thallium oxide Tl2O in Immm by r²SCAN -> volume of the unit cell (6 atoms) 166.4 Å³, volume per atom 27.73 Å³